Simulation summary

Formula; Space group; Case; Method; Remark; Result
Ag4 Au3 Ge1; Immm, no. 71; -; DFT-r2SCAN; -; "E_above_hull 115 meV/atom; crystal binding energy relative to isolated atoms 3.15 eV/atom; total DOS at the Fermi energy 0.30 per eV per atom; unrenormalized Sommerfeld coefficient γ0 5.60 mJ/(mol K²); crystallographic density Dx 12.93 g/cm3; heat of formation with spin-orbit effects included 0.053 eV/atom"
Ca2Au4Zn5; Fmmm; -; DFT-r2SCAN; -; "E_above_hull 23 meV/atom; crystal binding energy relative to isolated atoms 2.78 eV/atom; total DOS at the Fermi energy 0.47 per eV per atom; unrenormalized Sommerfeld coefficient γ0 12.1 mJ/(mol K²); crystallographic density Dx 9.34 g/cm3; heat of formation with spin-orbit effects included -0.502 eV/atom"
Li2UZr2S6; C2/m; -; DFT-r2SCAN; -; "E_above_hull 50 meV/atom; crystal binding energy relative to isolated atoms 5.19 eV/atom; total DOS at the Fermi energy 0.35 per eV per atom; unrenormalized Sommerfeld coefficient γ0 8.9 mJ/(mol K²); crystallographic density Dx 4.57 g/cm3; heat of formation with spin-orbit effects included -1.759 eV/atom"
Fe1 O1 Se2 Y1; C2/m, no. 12; -; PBEsol+DMFT; -; electronic heat capacity coefficient 57.00 mJ/(mol K²)
La5 Pb3 Sb1; P63/mcm, no. 193; -; DFT-r2SCAN; -; "E_above_hull 76 meV/atom; crystal binding energy relative to isolated atoms 4.33 eV/atom; total DOS at the Fermi energy 0.29 per eV per atom; unrenormalized Sommerfeld coefficient γ0 6.12 mJ/(mol K²); crystallographic density Dx 7.73 g/cm3; heat of formation with spin-orbit effects included -0.944 eV/atom"
Li1 Ni3 O4; Pm-3m, no. 221; -; r²SCAN+U, harmonic; -; "r2SCAN+U top-to-bottom frequency ratio of the first phonon gap (1 if gapless) 1; E_ZPE (r²SCAN+U) 61.8 meV/atom; S_vib (298 K, r2SCAN+U) 140.0 J/(mol K); harmonic volumetric heat capacity at 298 K (r2SCAN+U) 3.85 MJ/(m³·K)"
CuAuSe; Pnma; -; PET-MAD, harmonic, on a structure that the potential relaxed and DFT didn't; -; "upper-to-lower edge frequency ratio of the lowest phonon band gap (machine-learning potential, 1 if no gap) 1.11; zero-point energy from a machine-learned potential 23.3 meV/atom; vibrational entropy at 298 K from a machine-learning potential 129.6 J/(mol K)"
As2 Co1 Mg2 Ru1; Ibam, no. 72; -; DFT-r2SCAN; -; "E_above_hull 115 meV/atom; crystal binding energy relative to isolated atoms 3.77 eV/atom; total DOS at the Fermi energy 0.54 per eV per atom; unrenormalized Sommerfeld coefficient γ0 7.62 mJ/(mol K²); crystallographic density Dx 6.14 g/cm3"
(110)-oriented Ni1 Ru1 Y2 surface; P4/mmm, no. 123; 4.7 Å film; PBEsol+DMFT; -; electronic heat capacity coefficient 7.592 mJ/(mol K²)
Ge3 Mg1 Rh4 Y2; P-4m2, no. 115; -; DFT-r2SCAN; -; "E_above_hull 39 meV/atom; crystal binding energy relative to isolated atoms 5.21 eV/atom; total DOS at the Fermi energy 0.56 per eV per atom; unrenormalized Sommerfeld coefficient γ0 13.3 mJ/(mol K²); crystallographic density Dx 7.77 g/cm3"
Sc5Pd2Bi; I4/mcm; -; PET-MAD, by thermodynamic integration; -; "melting point predicted by a universal machine-learning interatomic potential 1207 K; heat of fusion by a universal potential 90.4 kJ/mol; volume change on melting (universal potential) 2.1 %"
RuIrPd2; R3m; -; DFT-r2SCAN; -; "E_above_hull 80 meV/atom; crystal binding energy relative to isolated atoms 5.35 eV/atom; total DOS at the Fermi energy 1.19 per eV per atom; unrenormalized Sommerfeld coefficient γ0 11.20 mJ/(mol K²); crystallographic density Dx 14.61 g/cm3; heat of formation with spin-orbit effects included 0.048 eV/atom"
Ca2Ni2Au; Immm; -; DFT-r2SCAN; -; "E_above_hull 85 meV/atom; crystal binding energy relative to isolated atoms 3.72 eV/atom; total DOS at the Fermi energy 0.45 per eV per atom; unrenormalized Sommerfeld coefficient γ0 5.35 mJ/(mol K²); crystallographic density Dx 6.82 g/cm3; heat of formation with spin-orbit effects included -0.351 eV/atom"
Al7 Cu2 Mg3; R-3m, no. 166; -; DFT-r2SCAN; -; "E_above_hull 81 meV/atom; crystal binding energy relative to isolated atoms 3.22 eV/atom; total DOS at the Fermi energy 0.28 per eV per atom; unrenormalized Sommerfeld coefficient γ0 7.9 mJ/(mol K²); crystallographic density Dx 3.14 g/cm3"
Cu1 Pd2 Sr3; Pnma, no. 62; -; DFT-r2SCAN; -; "E_above_hull 18 meV/atom; crystal binding energy relative to isolated atoms 3.35 eV/atom; total DOS at the Fermi energy 0.52 per eV per atom; unrenormalized Sommerfeld coefficient γ0 7.38 mJ/(mol K²); crystallographic density Dx 5.37 g/cm3"
amorphous Si–N–H (57 at.% Si, 17 at.% N and 26 at.% H, density 2.455 g/cm³); -; -; r²SCAN+rVV10; a learned potential made the glass; "vibrational entropy (300 K) 1.61 k_B per atom; zero-point energy 117 meV/atom"
P1 Rh1 Sr1; P21/c, no. 14; -; DFT-r2SCAN; -; "E_above_hull 40 meV/atom; crystal binding energy relative to isolated atoms 4.65 eV/atom; total DOS at the Fermi energy 0.33 per eV per atom; unrenormalized Sommerfeld coefficient γ0 2.31 mJ/(mol K²); crystallographic density Dx 5.68 g/cm3"
C1 Mg1 Mo1 Ti1; P63mc, no. 186; -; PBEsol+DMFT; -; electronic heat capacity coefficient 6.480 mJ/(mol K²)
B2 Ba1 Co2; I4/mmm, no. 139; -; PBEsol+DMFT; -; electronic heat capacity coefficient 4.620 mJ/(mol K²)
La1 Pt1 Sb1; P63/mmc, no. 194; -; r²SCAN+rVV10; -; "E_above_hull 0.0 meV/atom; crystal binding energy relative to isolated atoms 5.70 eV/atom; total DOS at the Fermi energy 0.26 per eV per atom; unrenormalized Sommerfeld coefficient γ0 1.83 mJ/(mol K²); crystallographic density Dx 10.02 g/cm3; heat of formation with spin-orbit effects included -1.298 eV/atom"
SrPd12; I4/mmm; -; DFT-r2SCAN; -; "E_above_hull 42 meV/atom; crystal binding energy relative to isolated atoms 4.06 eV/atom; total DOS at the Fermi energy 1.47 per eV per atom; unrenormalized Sommerfeld coefficient γ0 45.2 mJ/(mol K²); crystallographic density Dx 10.47 g/cm3"
Ti1 W2; Fmmm, no. 69; -; DFT-r2SCAN; -; "E_above_hull 64 meV/atom; crystal binding energy relative to isolated atoms 6.88 eV/atom; total DOS at the Fermi energy 0.84 per eV per atom; unrenormalized Sommerfeld coefficient γ0 5.94 mJ/(mol K²); crystallographic density Dx 14.38 g/cm3; heat of formation with spin-orbit effects included 0.002 eV/atom"
Au1 C3 Zr4; P63/mmc, no. 194; -; DFT-r2SCAN; -; "E_above_hull 10 meV/atom; crystal binding energy relative to isolated atoms 7.04 eV/atom; total DOS at the Fermi energy 0.42 per eV per atom; unrenormalized Sommerfeld coefficient γ0 7.92 mJ/(mol K²); crystallographic density Dx 8.25 g/cm3; heat of formation with spin-orbit effects included -0.916 eV/atom"
NiIn2SnTe; P4/mmm; -; r²SCAN+rVV10; -; "E_above_hull 139 meV/atom; crystal binding energy relative to isolated atoms 3.40 eV/atom; total DOS at the Fermi energy 0.22 per eV per atom; unrenormalized Sommerfeld coefficient γ0 2.60 mJ/(mol K²); crystallographic density Dx 7.20 g/cm3; heat of formation with spin-orbit effects included -0.165 eV/atom"